Calculated properties

DFT (PBEsol) run on Ni3AgAl4 [Im-3m] finished: cell volume = 204.0 Å³, number of atoms in the cell = 16
r2SCAN+D3(BJ) run on C8H20AuF6N4P [C2/m] finished: cell volume = 722.8 Å³, number of formula units Z = 2, volume per atom = 9.035 Å³